Computed values

Calculations on Li on Mg's site in MgZn3Se4 [P-43m] with r2SCAN with HSE06 band edges (remark: further charges may be stable) yield a (0/−1) level relative to the valence band maximum of 0.43 eV and a (0/−1) level's depth below the conduction band minimum of 2.20 eV. With HSE06 hybrid DFT, we obtain for a Ba vacancy in SrBa2O3 [Immm] (remark: further charges may be stable) a (0/−2) level relative to the valence band maximum of 0.50 eV and a (0/−2) level's depth below the conduction band minimum of 3.05 eV. Calculations on an O vacancy in ZrHf7O16 [P1] (site 1a: 0.19 0.55 0.4) with r2SCAN with HSE06 band edges (remark: further charges may be stable) yield a (+2/+1) level relative to the valence band maximum of 3.53 eV, a (+2/+1) level's depth below the conduction band minimum of 2.38 eV, a (+1/0) level relative to the valence band maximum of 4.05 eV and a (+1/0) level's depth below the conduction band minimum of 1.86 eV. Calculations on N replacing Te in InBiTeS2 [P21/m] with HSE06 hybrid DFT yield a (+1/−1) level relative to the valence band maximum of 0.52 eV and a (+1/−1) level's depth below the conduction band minimum of 1.09 eV. Calculations on Si replacing Ga in stannite GaZn2CuSe4 with HSE06 hybrid DFT yield a (+1/0) level relative to the valence band maximum of 1.78 eV and a (+1/0) level's depth below the conduction band minimum of 0.02 eV. Calculations on an As-on-O antisite in Sr4SbAsO [I4mm] with HSE06 hybrid DFT yield a (+3/+2) level relative to the valence band maximum of 0.07 eV, a (+3/+2) level's depth below the conduction band minimum of 1.67 eV, a (+2/+1) level relative to the valence band maximum of 0.12 eV, a (+2/+1) level's depth below the conduction band minimum of 1.62 eV, a (+1/0) level relative to the valence band maximum of 0.56 eV and a (+1/0) level's depth below the conduction band minimum of 1.18 eV. With HSE06 hybrid DFT, we obtain for a pair made of Sc replacing Si and a Si vacancy in 4H-silicon carbide (remark: Sc_Si–v_Si(-2) can rearrange into a lower defect; Sc_Si–v_Si(-3) can rearrange into a lower defect; Sc_Si–v_Si can rearrange into a lower defect) a (−2/−3) level relative to the valence band maximum of 2.61 eV and a (−2/−3) level's depth below the conduction band minimum of 0.53 eV. Calculations on interstitial Ti in amorphous LaAlO3 (mean over sites) with HSE06 hybrid DFT (remark: this method failed its lab check; a learned potential made the glass) yield a (+4/+3) level relative to the valence band maximum of 2.64 eV, a (+4/+3) level's depth below the conduction band minimum of 2.63 eV, a (+3/+2) level relative to the valence band maximum of 3.81 eV, a (+3/+2) level's depth below the conduction band minimum of 1.46 eV, a (+2/+1) level relative to the valence band maximum of 4.18 eV and a (+2/+1) level's depth below the conduction band minimum of 1.08 eV. Calculations on Si replacing Al in chalcopyrite silver aluminum selenide [I-42d] with r2SCAN with HSE06 band edges yield a (+1/−1) level relative to the valence band maximum of 2.10 eV and a (+1/−1) level's depth below the conduction band minimum of 0.21 eV. Calculations on interstitial H in AgAuTeSe3 [P21/m] with HSE06 hybrid DFT yield a (+1/0) level relative to the valence band maximum of 0.20 eV and a (+1/0) level's depth below the conduction band minimum of 0.02 eV. With HSE06 hybrid DFT, we obtain for a pair made of Ge replacing In and Zn replacing In in bixbyite indium oxide a (+1/0) level relative to the valence band maximum of 0.52 eV and a (+1/0) level's depth below the conduction band minimum of 2.08 eV. With DD-RSH-CAM, we obtain for O replacing As in MgAs4 [P41212] (8b (0.02, 0.9, 0.13)) a (+1/0) level relative to the valence band maximum of 0.41 eV, a (+1/0) level's depth below the conduction band minimum of 1.06 eV, a (0/−1) level relative to the valence band maximum of 0.77 eV and a (0/−1) level's depth below the conduction band minimum of 0.70 eV. With HSE06 hybrid DFT, we obtain for a Si vacancy in chalcopyrite-type BeSiP2 (remark: further charges may be stable) a (+2/+1) level relative to the valence band maximum of 0.35 eV, a (+2/+1) level's depth below the conduction band minimum of 1.52 eV, a (+1/0) level relative to the valence band maximum of 0.89 eV and a (+1/0) level's depth below the conduction band minimum of 0.99 eV. With DD-RSH-CAM, we obtain for a Se vacancy in Mg4Se3S [Pmn21] (site 2a: 0 0.16 0.62) (remark: further charges may be stable) a (+2/0) level relative to the valence band maximum of 2.93 eV, a (+2/0) level's depth below the conduction band minimum of 1.88 eV, a (0/−1) level relative to the valence band maximum of 4.57 eV and a (0/−1) level's depth below the conduction band minimum of 0.25 eV. With r2SCAN with HSE06 band edges, we obtain for Cr on Cu's site in Cu3PSe3S [Cm] (site 4b at 0.02 0.26 0.53) a (+1/0) level relative to the valence band maximum of 0.66 eV and a (+1/0) level's depth below the conduction band minimum of 0.47 eV. Calculations on Mg vacancy in MgAl2O4 spinel [Fd-3m] with r2SCAN with HSE06 band edges yield a (−1/−2) level relative to the valence band maximum of 2.92 eV and a (−1/−2) level's depth below the conduction band minimum of 4.26 eV. Calculations on N replacing O in Sr2Sc2B4O11 [P-1] (site 1a: 0 0 0) with DD-RSH-CAM yield a (0/−1) level relative to the valence band maximum of 4.10 eV and a (0/−1) level's depth below the conduction band minimum of 4.60 eV. Calculations on a pair made of Al replacing Hf and Y replacing Hf in ferroelectric orthorhombic hafnium oxide with HSE06 hybrid DFT (remark: the host may rearrange around Al_Hf–Y_Hf(+1)) yield a (+1/0) level relative to the valence band maximum of 0.51 eV and a (+1/0) level's depth below the conduction band minimum of 5.58 eV. With r2SCAN with HSE06 band edges, we obtain for Sb vacancy in Ba2DySbO6 [Fm-3m] (remark: 4f levels left out) a (−4/−5) level relative to the valence band maximum of 2.56 eV and a (−4/−5) level's depth below the conduction band minimum of 3.08 eV. With r2SCAN with HSE06 band edges, we obtain for As replacing S in Pt2CuS4 [P2/m] (Wyckoff 2n, x = 0.24, y = 0.5, z = 0.78) a (0/−1) level relative to the valence band maximum of 0.03 eV and a (0/−1) level's depth below the conduction band minimum of 0.87 eV. Calculations on Si replacing Ga in GaAg2BSe4 [I-4] with DD-RSH-CAM yield a (+1/−1) level relative to the valence band maximum of 1.99 eV and a (+1/−1) level's depth below the conduction band minimum of 0.30 eV. With DD-RSH-CAM, we obtain for a Se vacancy in AlCdAsSe [R3m] a (+2/0) level relative to the valence band maximum of 0.76 eV and a (+2/0) level's depth below the conduction band minimum of 1.58 eV. With HSE06 hybrid DFT, we obtain for P vacancy in CuPt-ordered Ga2AsP [R3m] (remark: further charges may be stable) a (+1/0) level relative to the valence band maximum of 0.74 eV, a (+1/0) level's depth below the conduction band minimum of 1.11 eV, a (0/−1) level relative to the valence band maximum of 0.80 eV, a (0/−1) level's depth below the conduction band minimum of 1.05 eV, a (−1/−3) level relative to the valence band maximum of 1.17 eV and a (−1/−3) level's depth below the conduction band minimum of 0.68 eV. Calculations on Ga replacing Si in amorphous SiO (atomic ratio Si:O = 33.3:66.7) (site-to-site average) with HSE06 hybrid DFT (remark: this method failed its lab check; a learned potential made the glass; HSE06 spreads holes too much in silica; often metastable) yield a (−1/−2) level relative to the valence band maximum of 8.80 eV and a (−1/−2) level's depth below the conduction band minimum of -1.30 eV.